DFT results

r2SCAN with HSE06 band edges gives interstitial H in ZnAu2F8 (P21/c) a zero-phonon line (ZPL) for hole capture at q = 0 of 2.05 eV, a Franck–Condon shift for hole capture at charge 0 of 0.98 eV, an average phonon energy ⟨ħω⟩ for hole trapping at a defect of charge 0 of 44 meV, a lower-bound Huang-Rhys factor for capture of a hole by the defect with charge 0 of 22.3, a crossing-point barrier for nonradiative multiphonon hole capture by the center in charge state 0 of 0.29 eV and a photoluminescence peak energy for radiative recombination of a valence-band hole with the defect in charge state 0 of 1.07 eV.
rVV10 predicts that ZrMoS3Te (P3m1) has a lowest q = 0 optical phonon frequency ν_opt (minus sign if imaginary) of 23.17 cm^-1.
r2SCAN with HSE06 band edges predicts that O vacancy in HoTaO4 (C2/c) (site 8f at 0.24 0.47 0.21) has a number of unpaired electrons in the +2 charge state of 0.00, a number of unpaired electrons in the +1 charge state of 1, a number of unpaired electrons in the 0 charge state of 0.00 and a number of unpaired electrons in the -1 charge state of 1.
B3LYP gives lutetium scandium oxide (LuScO3) (R3m) a computed bandgap energy of 4.93 eV.
vdW-DF-C09 predicts that intermetallic RuPt (P4/mmm) (+1.12% [001]/[100] shear strain) has a lowest q = 0 optical phonon frequency ν_opt (minus sign if imaginary) of 157.0 cm^-1.
HSE06 + spin-orbit coupling gives n-type carriers in YAsTe (Pnma) a S at carrier concentration 1e+20 cm⁻³ and T = 300 K of -9 μV/K and a S at carrier concentration 1e+21 cm⁻³ and T = 300 K of -18 μV/K.
rVV10 gives intermetallic Ti8Rh (I4/mmm) an E_form of -0.14 eV atom⁻¹.
LDA gives MgHg4STe4 (Imm2) a volume of 31.5 Å^3/atom.
HSE gives CdGe(PO4)2 (C2/m) a computed smallest direct gap of 5.24 eV and a bandgap calculated with spin–orbit coupling (SOC) of 4.87 eV.
r²SCAN predicts that Sc2MgZn8 (Immm) has a first-neighbor distance r(Zn–Zn) of 2.31 Å, a minimum Mg–Zn interatomic distance of 2.77 Å and a minimum Sc–Zn interatomic distance of 2.79 Å.
r²SCAN gives wurtzite ZnTe (P63mc) (biaxially strained by +2.4% in the (10-10) plane) a c-axis lattice parameter of 7.271 Å, a crystal density of 5.434 g/cm^3, a ⟨dNN⟩ of 2.654 Å, a shortest bond length from Zn to its first coordination sphere of 2.654 Å, a distance from zinc to the furthest atom in its first coordination sphere of 2.698 Å and a strain along the (10-10) plane normal of -1.634 %. Measurements on unstrained ZnTe (hexagonal high-temperature form, P63mc) find a = 4.31, c = 7.09 Å (high-temperature form, above 430 C). Measurements on unstrained ZnTe (zincblende, F-43m) find a density of 5.636 g/cm³.
PBEsol+SOC predicts that indium manganese vanadium bromide (InMnVBr6) (P312) has a computed bandgap energy of 0.00 eV.
r²SCAN gives intermetallic Y3Sc4 (C2/m) a number of electrons outside the atoms per formula unit of 0.38.
r2SCAN with HSE06 band edges predicts that V on Ta's site in wolframite-type GaTaO4 (P2/c) (remark: further charges may be stable) has a zero-phonon line (ZPL) for hole capture at q = -1 of 3.16 eV, a Franck–Condon shift for hole capture at charge -1 of 0.86 eV, an average phonon energy ⟨ħω⟩ for hole trapping at a defect of charge -1 of 72 meV, a lower-bound Huang-Rhys factor for capture of a hole by the defect with charge -1 of 11.9 and a photoluminescence peak energy for radiative recombination of a valence-band hole with the defect in charge state -1 of 2.30 eV.
r²SCAN gives scandium palladium carbide (Sc3PdC4) (Immm) a volume of 11.8 Å^3/atom.
r²SCAN predicts that Ca3SeS2 (P-3m1) (at 300 K) has a phonon thermal conductivity along the a axis of 11 W/(m·K), a lattice thermal conductivity κl in the b direction of 11 W/(m·K) and a lattice thermal conductivity κl in the c direction of 9.1 W/(m·K).
r2SCAN+rVV10 predicts that Ba2Ca2As2O (I4/mmm) has a Ba phonon band center of 85 cm^-1, a Ca phonon band center of 193 cm^-1, an As phonon band center of 123 cm^-1 and an O phonon band center of 318 cm^-1.
r²SCAN predicts that Rb3MoO3F3 (R3) has an electron band mass of 4.70 m_0.
GGA-PBEsol predicts that InScGe2O7 (C2/m) has a computed minimum vertical band gap of 2.961 eV.
r2SCAN+rVV10 shifted to the HSE06 gap gives C6H8Cl2N2O2Zn (Pc) a refractive index at 589 nm in a direction 43° from the a axis of 1.59, a n (E ∥ b, λ = 589 nm) of 1.69 and a refractive index n for 589 nm light polarised at 30° to the c axis of 1.75.
r²SCAN predicts that an iridium-on-strontium substitution in cubic SrTiO3 (substitution level 1/8) (remark: doubtful: the cell's symmetry or starting geometry may have kept it from a lower structure) has a computed largest Eg near the Fermi energy of 1.196 eV and a computed E_gap (HOMO-LUMO) of 1.196 eV. Experimentally, undoped SrTiO3 (cubic perovskite, Pm-3m) has a band gap of 3.2 eV.
HSE predicts that intermetallic Ni3Cu3Ga2 (Pmmm) has a computed bandgap energy of 0.00 eV.
r²SCAN predicts that titanium copper silicide (Ti4CuSi4) (C2/m) has an average Ti Bader charge of 1.29 e, an average Cu Bader charge of -0.63 e and an average Si Bader charge of -1.13 e.
r²SCAN gives NaPbNdRhO6 (P21) a crystal density of 7.49 g/cm^3 and a DOS at the Fermi level of 0.114 per eV per atom.
r²SCAN predicts that the (10-11) surface of LaZn5 (P6/mmm) (ending in LaZn2 over Zn) has a WF of 3.25 eV.
SCAN+rVV10 predicts that an intermetallic PtPd6Au2(001) slab (C2/m) (film 15.8 angstroms in thickness) has a computed bandgap energy of 0.00 eV.
GGA-PBEsol gives Ag2CdSiTe4 (I-42m) (constrained to the Ag2CdGeTe4 lattice) a lowest q = 0 optical phonon frequency ν_opt (minus sign if imaginary) of 30.08 cm^-1.
r2SCAN+rVV10 predicts that a (116)-oriented surface of cesium lithium zinc telluride (CsLiZnTe2) (I-4m2) has a surface energy of 0.37 J/m^2.
r²SCAN predicts that Ni5GaP2 (Immm) has a gallium electric field gradient (Vzz) of 6.22 ×10²¹ V/m², an EFG asymmetry (Ga) of 0.07, a Ga quadrupolar coupling constant CQ (absolute value) of 25.7 MHz, a highest pure quadrupole resonance frequency of gallium of 12.9 MHz, a phosphorus electric field gradient (Vzz) of -4.80 ×10²¹ V/m² and an EFG asymmetry (P) of 0.09.
r2SCAN with HSE06 band edges gives a europium-on-calcium substitution in titanite-type CaGe2O5 (C2/c) a transition level ε(+1/0) measured from the VBM of 3.10 eV and a transition level ε(+1/0) measured down from the CBM of 1.53 eV.
DD-RSH-CAM gives spinel CdIn2O4 a computed minimum vertical band gap of 3.772 eV.
r²SCAN gives Ti2Ni9Ir (C2/m) a net magnetization of 0.18 T and a P(EF) of -38 %.